| Formula | Symmetry | Functional | Result |
|---|---|---|---|
| Ba₂HoPaSb₄ | P2/m | r2SCAN+rVV10 shifted to the HSE06 gap | refractive index at 589 nm in a direction 3° from the a axis 2.79; real part of the refractive index for E ∥ b at 589 nm 3.39; index of refraction at 589 nm almost perpendicular to the ab-plane 3.25 |
| RbTl₂Br₄ | P2/m | r2SCAN+rVV10 shifted to the HSE06 gap | real part of the refractive index for E ∥ b at 589 nm 1.82; n(589 nm) at 54° from c 2.08; refractive index at 589 nm in a direction 35° from the a axis 2.14 |
| Na2Ca3Br8 | C2/m | r2SCAN+rVV10 shifted to the HSE06 gap | n (E ∥ a, λ = 589 nm) 1.76; RI (λ = 589 nm, ⊥ ab plane) 1.77; real part of the refractive index for E ∥ b at 589 nm 1.77 |
| Na₅AsS₄Cl₂ | Amm2 | r2SCAN+rVV10 shifted to the HSE06 gap | n (E ∥ a, λ = 589 nm) 1.87; real part of the refractive index for E ∥ b at 589 nm 1.91; refractive index along the c axis at 589 nm 1.92 |
| Cs₂HgF₆ | P6₃mc | r2SCAN shifted to the HSE06 gap | ordinary-ray index of refraction at a wavelength of 589 nm 1.85; refractive index along the c axis at 589 nm 1.80 |
| NiF4 | C2/m | r2SCAN+U+rVV10 shifted to the HSE06 gap | refractive index at 589 nm in a direction 31° from the a axis 1.42; real part of the refractive index for E ∥ b at 589 nm 1.43; n(589 nm) at 23° from c 1.62 |
| C₁₀H₅FO₃ | P-1 | r2SCAN+rVV10 shifted to the HSE06 gap | principal refractive index at 589 nm (45° from b) 1.56; principal refractive index at 589 nm (49° from b) 2.01; refractive index at 589 nm in a direction 48° from the a axis 2.48 |
| Rb₃VTe₂S₂ | Fmm2 | r2SCAN+rVV10 shifted to the HSE06 gap | n (E ∥ a, λ = 589 nm) 2.55; real part of the refractive index for E ∥ b at 589 nm 3.05; refractive index along the c axis at 589 nm 2.72 |
| Ca₂CeMoO₆ | P2₁/c | r2SCAN+U shifted to the HSE06 gap | index of refraction at 589 nm almost perpendicular to the ab-plane 2.05; real part of the refractive index for E ∥ b at 589 nm 2.63; refractive index at 589 nm in a direction 8° from the a axis 2.57 |
| Rb2Li2TiSe4 | P42/mcm | r2SCAN+rVV10 shifted to the HSE06 gap | ordinary-ray index of refraction at a wavelength of 589 nm 2.26; refractive index along the c axis at 589 nm 2.25 |
| Na₂CuH₃ | Cmce | r2SCAN shifted to the HSE06 gap | n (E ∥ a, λ = 589 nm) 2.12; real part of the refractive index for E ∥ b at 589 nm 2.02; refractive index along the c axis at 589 nm 2.11 |
| C₈H₈Br₂ | P2₁/c | r2SCAN+rVV10 shifted to the HSE06 gap | real part of the refractive index for E ∥ b at 589 nm 1.80; n(589 nm) at 33° from c 1.82; refractive index at 589 nm in a direction 22° from the a axis 2.16 |
| BaSr₂Ge₃O₉ | P-1 | r2SCAN shifted to the HSE06 gap | refractive index at 589 nm in a direction 40° from the a axis 1.75; n(589 nm) at 52° from c 1.76; principal refractive index at 589 nm (39° from b) 1.76 |
| Nd₄N₂Te₃ | Pnma | r2SCAN+rVV10 shifted to the HSE06 gap | n (E ∥ a, λ = 589 nm) 3.13; real part of the refractive index for E ∥ b at 589 nm 3.64; refractive index along the c axis at 589 nm 3.25 |